Computed values

RaIrB [Cmce, orthorhombic]
functional: r²SCAN
total magnetic moment: 0.00 μB per formula unit

Ac2MgMoO6 [P-1, triclinic]
functional: r2SCAN+U
magnetic moment: 0.00 μB per formula unit